Simulation summary

## R-3m CaCN2(01-12) on P4/nmm Ba2OTe(001)
r²SCAN+rVV10 results
W_sep: 0.400 J m-2
minimum interfacial distance: 3.14 Å
interface dipole Δ: -0.111 eV

## P-3m1 SnS2(0001) on P21/c Bi2O3(11-1)
r²SCAN+rVV10 results
W_sep: 0.301 J m-2
minimum interfacial distance: 3.24 Å
interface dipole Δ: 0.355 eV